Computed values

* Ba$_{3}$Pd$_{3}$Sn (Cmcm, orthorhombic): r2SCAN unit-cell volume (Z = 4) 815.4 Å³
* vanadyl trifluoride (Cc, monoclinic): r²SCAN+rVV10 unit cell volume 237.6 Å³, number of formula units Z 4, volume per atom 11.88 Å³
* Nb5Ge3 (I4/mcm): BEEF-vdW volume of the unit cell 540.8 Å³, number of formula units Z 4
* IrAl$_{3}$ (P6$_{3}$/mmc, hexagonal): PET-OMAD-S (machine-learned potential) cell volume V (8 atoms) 122.1 Å³
* Y2ScInGa2N6 (Cm): r2SCAN cell volume (24 atoms) 294.1 Å³, volume per atom 12.26 Å³
* rock-salt zinc(II) sulfide: LDA cell volume V 123.4 Å³, number of formula units Z 4
* LuGaB$_{2}$O$_{6}$ (R-3, rhombohedral): OFR2 cell volume V (hexagonal axes, 30 atoms) 295.8 Å³, volume per atom 9.862 Å³
* NASICON-type Na$_{4}$Zr$_{2}$Ge$_{3}$O$_{12}$: HSE06 cell volume (hexagonal axes, 126 atoms) 1750 Å³
* NbAu2 (P6/mmm): BLYP conventional cell volume 55.77 Å³, number of atoms in the cell 3
* Ga2TiO5 (C2/c): PBE unit cell volume (Z = 4) 336.9 Å³
* CuBi$_{2}$CrO$_{6}$ (C2/m, monoclinic): r²SCAN+rVV10 volume of the conventional unit cell 237.4 Å³, number of formula units Z 2, volume per atom 11.87 Å³
* Li3Pa2ZrSe6 (C2/m): r2SCAN cell volume V (24 atoms) 538.3 Å³
* LiCu$_{3}$ZrTe$_{4}$ (P-43m, cubic): AM05 cell volume 229.7 Å³, number of atoms in the cell 9
* ordered Ba$_{0.5}$Sr$_{0.5}$Hf$_{0.5}$Ti$_{0.5}$O$_{3}$ (Pmm2, orthorhombic): SevenNet-l3i5 (machine-learned potential) unit-cell volume (10 atoms) 137.6 Å³
* ferroelectric lithium tantalate (R3c, rhombohedral): PET-OMAD-S (machine-learned potential) conventional cell volume (hexagonal axes, 30 atoms) 314.8 Å³
* BaCa$_{2}$Bi$_{2}$ (P-3m1, trigonal): r²SCANh cell volume V 203.9 Å³, number of formula units Z 1